First-principles data

Task: estimate the PET-OMat-S (machine-learned potential) result for Ga2Al4Sb5P (P3m1, No. 156).
Answer: cell volume (12 atoms) 341.9 Å³

Q: What does HSE06 give for CaSn2Ge2 (C2/m, No. 12)?
A: The cell volume is 264.0 Å³, the number of formula units Z is 2 and the volume per atom is 26.40 Å³.

Task: estimate the r2SCAN result for aluminum carbide (R-3c, No. 167).
Answer: cell volume (hexagonal axes) 999.6 Å³, number of atoms in the cell 84 and volume per atom 11.90 Å³

Task: estimate the r2SCAN result for La2IrCuC (P4/mmm, No. 123).
Answer: cell volume (Z = 1) 109.3 Å³

Task: estimate the r2SCAN result for PtCu5 (Cmmm, No. 65).
Answer: cell volume (12 atoms) 146.4 Å³ and volume per atom 12.20 Å³

Task: estimate the r2SCANh result for LuCoC2 (Amm2, No. 38).
Answer: cell volume (8 atoms) 89.84 Å³

Q: What does PET-OMat-S (machine-learned potential) give for zinc-blende CdTe (F-43m)?
A: The cell volume (Z = 4) is 291.0 Å³.

Q: What does r2SCAN give for CsAgSe (P4/nmm, No. 129)?
A: The cell volume (Z = 2) is 185.4 Å³ and the volume per atom is 30.90 Å³.

Q: What does HSE06 give for Y3NbO7 (C2221)?
A: The cell volume (Z = 4) is 582.6 Å³.

Q: What does r2SCAN+SOC give for beta1-Cu3Al?
A: The cell volume (16 atoms) is 193.3 Å³ and the volume per atom is 12.08 Å³.

Q: What does PBEsol give for Mg2Ga2Al3 (C2/m, No. 12)?
A: The cell volume (Z = 2) is 254.3 Å³.

Q: What does r2SCAN give for Tl2GeCl5Br (I4mm, No. 107)?
A: The cell volume is 488.7 Å³, the number of formula units Z is 2 and the volume per atom is 27.15 Å³.

Q: What does r2SCAN give for La3Fe2Al3 (C2/m, No. 12)?
A: The cell volume (Z = 2) is 376.0 Å³ and the volume per atom is 23.50 Å³.

Q: What does r2SCAN give for W4CoOs (I422, No. 97)?
A: The cell volume (Z = 2) is 180.8 Å³.

Q: What does SevenNet-0 (machine-learned potential) give for manganese diboride (P6/mmm, No. 191) (remark: not the ground state)?
A: The cell volume (Z = 1) is 22.45 Å³.

Q: What does PBE+D3 give for cubic BaZrO3 (Pm-3m)?
A: The cell volume (5 atoms) is 74.25 Å³.

Task: estimate the r2SCAN+rVV10 result for Ag6GeO4(SO4) (I41/amd).
Answer: cell volume 873.6 Å³ and number of formula units Z 4

Q: What does MACE-MPA-0 (machine-learned potential) give for Sc4TiO4 (I4/m, No. 87)?
A: The cell volume (Z = 2) is 222.6 Å³.

Task: estimate the PBEsol result for tungsten dinitride (P-6m2, No. 187).
Answer: cell volume 28.23 Å³ and number of formula units Z 1

Q: What does LDA give for SiSn (Fm-3m, No. 225)?
A: The cell volume is 169.5 Å³ and the number of formula units Z is 4.

Task: estimate the PBEsol result for MgZnO2 (P4/mmm).
Answer: cell volume 38.18 Å³ and number of formula units Z 1

Task: estimate the SevenNet-l3i5 (machine-learned potential) result for Sn2Ge2Si3C (Pm, No. 6).
Answer: cell volume (16 atoms) 351.8 Å³

Q: What does r2SCAN give for Ti4Nb2WSb (I4/mmm)?
A: The cell volume (Z = 2) is 276.5 Å³.

Task: estimate the MACE-MPA-0 (machine-learned potential) result for FeIr8 (I4/mmm).
Answer: cell volume 255.6 Å³ and number of formula units Z 2

Task: estimate the r2SCAN+U result for MgMn2O(PO4)2 (Pnma, No. 62).
Answer: cell volume (Z = 4) 640.1 Å³

Task: estimate the HSE06 result for Sr2Pt3LiAs4 (P-4m2).
Answer: cell volume 198.6 Å³ and number of formula units Z 1

Q: What does r2SCAN give for Zr2Ni4AlSb (C2/m, No. 12)?
A: The cell volume is 242.8 Å³ and the number of formula units Z is 2.

Task: estimate the vdW-DF-cx result for CdCl2-type NiCl2 (R-3m).
Answer: cell volume (hexagonal axes) 174.2 Å³ and number of atoms in the cell 9

Q: What does r2SCAN give for BaMg4 (I4/mmm, No. 139)?
A: The cell volume (10 atoms) is 322.5 Å³ and the volume per atom is 32.25 Å³.

Task: estimate the PBEsol result for Zr4CSb2As (P-3m1, No. 164).
Answer: cell volume (Z = 1) 156.0 Å³

Task: estimate the MACE-MPA-0 (machine-learned potential) result for Ti3Ni3GeSi2 (P-6).
Answer: cell volume 121.0 Å³ and number of atoms in the cell 9

Q: What does PBEsol give for Ga2AlAs3 (P3m1, No. 156)?
A: The cell volume is 138.0 Å³ and the number of atoms in the cell is 6.